Task: estimate the DFT (r2SCAN) result for Ca3Ag3Al8 (space group Immm).
Answer: unscreened plasma energy of free electrons 4.10 eV, least unscreened plasma energy over polarisations 3.77 eV, lowest plasmon 12.81 eV, plasmonic quality −ε1/ε2 at 633 nm 0.13, sunlight absorbed by an opaque piece 38 % and daylight through a 10 nm film 18 %